Computed values

When Pd3RhCo6 in Amm2 is calculated with PET-OMat-S (machine-learned potential), the unit-cell volume is 252.8 Å³ and the number of formula units Z is 2.